Computed values

Task: estimate the DFT (r2SCAN) result for ZrMn6GaSi5 (space group P-6m2).
Answer: mean energy for a set of vacant lattice sites 2.46 eV